{"compound": "cubic tungsten dioxide", "space_group": "Fm-3m", "method": "r²SCAN+U", "total spin moment [μB/formula unit]": 2.00}
{"compound": "tetragonal Co2NiPt9 intermetallic", "space_group": "P4/mmm", "method": "r2SCAN meta-GGA", "total magnetic moment per formula unit [μB]": 7.79}
{"compound": "orthorhombic Mg5MnRh6 intermetallic", "space_group": "Cmmm", "method": "r2SCAN meta-GGA", "total magnetic moment [μB per formula unit]": 0.00}
{"compound": "hexagonal MnPtGa intermetallic", "space_group": "P-62m", "method": "r2SCAN meta-GGA", "magnetic moment [μB/formula unit]": 4.05}
{"compound": "Mn2Pd3Au3", "space_group": "Pmmm", "method": "DFT-LDA", "remark": "another spin order may be lower", "total spin moment per formula unit [μB]": 9.13}
{"compound": "cubic ThPa3 intermetallic", "space_group": "Pm-3m", "method": "DFT (PBE)", "net magnetic moment [μB per formula unit]": 0.00}
{"compound": "triclinic MnAlSb2O6", "space_group": "P-1", "method": "r²SCAN+rVV10", "magnetic moment [μB per formula unit]": 0.00}
{"compound": "rhombohedral BeB6As3", "space_group": "R-3", "method": "r2SCAN meta-GGA", "magnetic moment per formula unit [μB]": 0.00}
{"compound": "rhombohedral scandium aluminate", "space_group": "R-3", "method": "r2SCAN meta-GGA", "total magnetic moment [μB per formula unit]": 0.00}
{"compound": "monoclinic magnesium sesquicarbide", "space_group": "C2/m", "method": "r2SCAN meta-GGA", "net magnetic moment [μB per formula unit]": 0.00}
{"compound": "hexagonal lanthanum copper antimonide LaCu3Sb2", "space_group": "P6/mmm", "method": "r²SCAN+rVV10", "remark": "the magnetic order is undecided", "total magnetic moment [μB per formula unit]": 0.00}
{"compound": "orthorhombic Li2GaBO4", "space_group": "C222_1", "method": "r2SCAN meta-GGA", "total magnetic moment [μB per formula unit]": 0.00}